Compound & Symmetry & System & Functional & Remark & Result \\
\hline
hexagonal Ga$_4$Se$_3$S & P6$_3$mc & p-type carriers & r2SCAN + spin-orbit coupling & - & Seebeck coefficient at 900 K (doping 1e+18 per cm³) 595 μV/K; Seebeck coefficient at 900 K (doping 1e+19 per cm³) 397 μV/K; Seebeck coefficient at 900 K (doping 1e+20 per cm³) 200 μV/K \\
rhombohedral MoBa$_3$O$_6$ & R$\bar{3}$ & p-type carriers & r2SCAN + spin-orbit coupling & The holes are so heavy that they may hop rather than move in bands, which the calculation assumes & Seebeck coefficient at 900 K (doping 1e+18 per cm³) 880 μV/K; Seebeck coefficient at 900 K (doping 1e+19 per cm³) 681 μV/K; Seebeck coefficient at 900 K (doping 1e+20 per cm³) 483 μV/K; Seebeck coefficient at 900 K (doping 1e+21 per cm³) 285 μV/K \\
rhombohedral NdKTe$_2$ & R$\bar{3}$m & p-type carriers & r2SCAN + spin-orbit coupling & - & Seebeck coefficient at 900 K (doping 1e+18 per cm³) 576 μV/K; Seebeck coefficient at 900 K (doping 1e+19 per cm³) 383 μV/K; Seebeck coefficient at 900 K (doping 1e+20 per cm³) 204 μV/K; Seebeck coefficient at 900 K (doping 1e+21 per cm³) 82 μV/K \\
monoclinic TaBa$_2$N$_3$ & C2/c & conduction electrons & HSE06 + spin-orbit coupling & - & Seebeck coefficient at 900 K (doping 1e+18 per cm³) -661 μV/K; Seebeck coefficient at 900 K (doping 1e+19 per cm³) -463 μV/K; Seebeck coefficient at 900 K (doping 1e+20 per cm³) -269 μV/K; Seebeck coefficient at 900 K (doping 1e+21 per cm³) -116 μV/K \\
rhombohedral Ca$_3$SeO$_6$ & R$\bar{3}$ & p-type carriers & HSE06 + spin-orbit coupling & - & Seebeck coefficient at 900 K (doping 1e+18 per cm³) 852 μV/K; Seebeck coefficient at 900 K (doping 1e+19 per cm³) 654 μV/K; Seebeck coefficient at 900 K (doping 1e+20 per cm³) 456 μV/K; Seebeck coefficient at 900 K (doping 1e+21 per cm³) 258 μV/K \\
trigonal Bi$_2$Ca$_2$Se$_5$ & P$\bar{3}$m1 & p-type carriers & r2SCAN + spin-orbit coupling & The undoped crystal's own electrons and holes change the coefficient by 10 μV/K or more up to 10¹⁸ per cm³ at 600 K and up to 10¹⁹ at 900 K, and the second set's often at heavier doping and lower temperature too. Those values, of which some even have their sign reversed, hang on the gap, and on giving electrons and holes the same relaxation time. r2SCAN usually makes a gap too narrow. HSE06 gives these bands a gap of 0.72 eV & Seebeck coefficient at 900 K (doping 1e+19 per cm³) 308 μV/K; Seebeck coefficient at 900 K (doping 1e+20 per cm³) 175 μV/K; Seebeck coefficient at 900 K (doping 1e+21 per cm³) 87 μV/K \\
monoclinic yttrium phosphate (YPO$_4$) & P2$_1$/c & p-type carriers & HSE06 + spin-orbit coupling & The holes are so heavy that they may hop rather than move in bands, which the calculation assumes & Seebeck coefficient at 900 K (doping 1e+18 per cm³) 818 μV/K; Seebeck coefficient at 900 K (doping 1e+19 per cm³) 620 μV/K; Seebeck coefficient at 900 K (doping 1e+20 per cm³) 421 μV/K; Seebeck coefficient at 900 K (doping 1e+21 per cm³) 222 μV/K \\
rhombohedral BaSeF$_6$ & R$\bar{3}$m & conduction electrons & HSE06 + spin-orbit coupling & - & Seebeck coefficient at 900 K (doping 1e+18 per cm³) -817 μV/K; Seebeck coefficient at 900 K (doping 1e+19 per cm³) -619 μV/K; Seebeck coefficient at 900 K (doping 1e+20 per cm³) -421 μV/K; Seebeck coefficient at 900 K (doping 1e+21 per cm³) -224 μV/K \\
tetragonal calcium hexafluoroarsenate (Ca(AsF$_6$)$_2$) & P$\bar{4}$m2 & p-type carriers & r2SCAN + spin-orbit coupling & The holes are so heavy that they may hop rather than move in bands, which the calculation assumes & Seebeck coefficient at 900 K (doping 1e+18 per cm³) 884 μV/K; Seebeck coefficient at 900 K (doping 1e+19 per cm³) 686 μV/K; Seebeck coefficient at 900 K (doping 1e+20 per cm³) 488 μV/K; Seebeck coefficient at 900 K (doping 1e+21 per cm³) 290 μV/K \\
monoclinic BaPtS$_2$O$_8$ & C2/m & conduction electrons & r2SCAN + spin-orbit coupling & - & Seebeck coefficient at 900 K (doping 1e+18 per cm³) -778 μV/K; Seebeck coefficient at 900 K (doping 1e+19 per cm³) -579 μV/K; Seebeck coefficient at 900 K (doping 1e+20 per cm³) -380 μV/K; Seebeck coefficient at 900 K (doping 1e+21 per cm³) -174 μV/K \\
monoclinic Ti$_2$ZnCaO$_6$ & C2/c & conduction electrons & HSE06 + spin-orbit coupling & - & Seebeck coefficient at 900 K (doping 1e+18 per cm³) -801 μV/K; Seebeck coefficient at 900 K (doping 1e+19 per cm³) -603 μV/K; Seebeck coefficient at 900 K (doping 1e+20 per cm³) -404 μV/K; Seebeck coefficient at 900 K (doping 1e+21 per cm³) -202 μV/K \\
trigonal Mo$_2$WS$_6$ & P3m1 & conduction electrons & HSE06 + spin-orbit coupling & - & Seebeck coefficient at 900 K (doping 1e+18 per cm³) -718 μV/K; Seebeck coefficient at 900 K (doping 1e+19 per cm³) -521 μV/K; Seebeck coefficient at 900 K (doping 1e+20 per cm³) -325 μV/K; Seebeck coefficient at 900 K (doping 1e+21 per cm³) -148 μV/K \\
trigonal SnAl$_2$Ga$_3$La$_3$O$_{14}$ & P321 & p-type carriers & r2SCAN + spin-orbit coupling & - & Seebeck coefficient at 900 K (doping 1e+18 per cm³) 834 μV/K; Seebeck coefficient at 900 K (doping 1e+19 per cm³) 635 μV/K; Seebeck coefficient at 900 K (doping 1e+20 per cm³) 437 μV/K; Seebeck coefficient at 900 K (doping 1e+21 per cm³) 239 μV/K \\
TiS2 & R-3m & holes & r2SCAN + spin-orbit coupling & The undoped crystal's own electrons and holes change the coefficient by 10 μV/K or more up to 10¹⁹ per cm³ at 300 K, up to 10²⁰ at 600 K and up to 10²⁰ at 900 K, and the second set's often at heavier doping and lower temperature too. Those values hang on the gap, and on giving electrons and holes the same relaxation time. r2SCAN usually makes a gap too narrow. HSE06 gives these bands a gap of 0.61 eV & Seebeck coefficient at 900 K (doping 1e+18 per cm³) 68 μV/K; Seebeck coefficient at 900 K (doping 1e+19 per cm³) 79 μV/K; Seebeck coefficient at 900 K (doping 1e+20 per cm³) 140 μV/K; Seebeck coefficient at 900 K (doping 1e+21 per cm³) 92 μV/K \\
orthorhombic AgNbO$_7$Se$_2$ & Cmcm & p-type carriers & HSE06 + spin-orbit coupling & The holes are so heavy that they may hop rather than move in bands, which the calculation assumes & Seebeck coefficient at 900 K (doping 1e+18 per cm³) 808 μV/K; Seebeck coefficient at 900 K (doping 1e+19 per cm³) 609 μV/K; Seebeck coefficient at 900 K (doping 1e+20 per cm³) 410 μV/K; Seebeck coefficient at 900 K (doping 1e+21 per cm³) 207 μV/K \\
tetragonal HgTl$_2$GeTe$_4$ & I$\bar{4}$2m & conduction electrons & HSE06 + spin-orbit coupling & - & Seebeck coefficient at 900 K (doping 1e+18 per cm³) -187 μV/K; Seebeck coefficient at 900 K (doping 1e+19 per cm³) -265 μV/K; Seebeck coefficient at 900 K (doping 1e+20 per cm³) -188 μV/K; Seebeck coefficient at 900 K (doping 1e+21 per cm³) -78 μV/K \\
monoclinic IrSbAs & P2$_1$/c & conduction electrons & HSE06 + spin-orbit coupling & - & Seebeck coefficient at 900 K (doping 1e+18 per cm³) -724 μV/K; Seebeck coefficient at 900 K (doping 1e+19 per cm³) -574 μV/K; Seebeck coefficient at 900 K (doping 1e+20 per cm³) -378 μV/K; Seebeck coefficient at 900 K (doping 1e+21 per cm³) -192 μV/K \\
tetragonal ZnCaSbF & P4/nmm & conduction electrons & r2SCAN + spin-orbit coupling & The undoped crystal's own electrons and holes change the coefficient by 10 μV/K or more up to 10¹⁸ per cm³ at 600 K and up to 10¹⁹ at 900 K, and the second set's often at heavier doping and lower temperature too. Those values hang on the gap, and on giving electrons and holes the same relaxation time. r2SCAN usually makes a gap too narrow. HSE06 gives these bands a gap of 0.76 eV & Seebeck coefficient at 900 K (doping 1e+18 per cm³) -73 μV/K; Seebeck coefficient at 900 K (doping 1e+19 per cm³) -181 μV/K; Seebeck coefficient at 900 K (doping 1e+20 per cm³) -116 μV/K \\
Sr3Al2P4 & C2/c & holes & r2SCAN + spin-orbit coupling & - & Seebeck coefficient at 900 K (doping 1e+18 per cm³) 597 μV/K; Seebeck coefficient at 900 K (doping 1e+19 per cm³) 399 μV/K; Seebeck coefficient at 900 K (doping 1e+20 per cm³) 212 μV/K; Seebeck coefficient at 900 K (doping 1e+21 per cm³) 76 μV/K \\
rhombohedral Al$_2$MgSe$_4$ & R$\bar{3}$m & conduction electrons & HSE06 + spin-orbit coupling & - & Seebeck coefficient at 900 K (doping 1e+18 per cm³) -517 μV/K; Seebeck coefficient at 900 K (doping 1e+19 per cm³) -332 μV/K; Seebeck coefficient at 900 K (doping 1e+20 per cm³) -216 μV/K; Seebeck coefficient at 900 K (doping 1e+21 per cm³) -126 μV/K \\
monoclinic MgTi$_2$O$_{10}$P$_2$ & P2$_1$/c & p-type carriers & r2SCAN + spin-orbit coupling & - & Seebeck coefficient at 900 K (doping 1e+18 per cm³) 824 μV/K; Seebeck coefficient at 900 K (doping 1e+19 per cm³) 626 μV/K; Seebeck coefficient at 900 K (doping 1e+20 per cm³) 428 μV/K; Seebeck coefficient at 900 K (doping 1e+21 per cm³) 228 μV/K \\
monoclinic Nb$_3$CuO$_8$ & P2$_1$/c & p-type carriers & HSE06 + spin-orbit coupling & The holes are so heavy that they may hop rather than move in bands, which the calculation assumes & Seebeck coefficient at 900 K (doping 1e+18 per cm³) 814 μV/K; Seebeck coefficient at 900 K (doping 1e+19 per cm³) 623 μV/K; Seebeck coefficient at 900 K (doping 1e+20 per cm³) 424 μV/K; Seebeck coefficient at 900 K (doping 1e+21 per cm³) 225 μV/K \\
rhombohedral thorium(IV) nitride (Th$_3$N$_4$) & R$\bar{3}$m & p-type carriers & r2SCAN + spin-orbit coupling & - & Seebeck coefficient at 900 K (doping 1e+18 per cm³) 724 μV/K; Seebeck coefficient at 900 K (doping 1e+19 per cm³) 526 μV/K; Seebeck coefficient at 900 K (doping 1e+20 per cm³) 328 μV/K; Seebeck coefficient at 900 K (doping 1e+21 per cm³) 133 μV/K \\
triclinic CuC$_2$NH$_2$Br & P$\bar{1}$ & p-type carriers & r2SCAN + spin-orbit coupling & The undoped crystal's own electrons and holes change the coefficient by 10 μV/K or more up to 10¹⁹ per cm³ at 900 K, and the second set's often at heavier doping and lower temperature too. Those values hang on the gap, and on giving electrons and holes the same relaxation time. r2SCAN usually makes a gap too narrow. HSE06 gives these bands a gap of 2.04 eV & Seebeck coefficient at 900 K (doping 1e+18 per cm³) 36 μV/K; Seebeck coefficient at 900 K (doping 1e+19 per cm³) 511 μV/K; Seebeck coefficient at 900 K (doping 1e+20 per cm³) 420 μV/K; Seebeck coefficient at 900 K (doping 1e+21 per cm³) 222 μV/K \\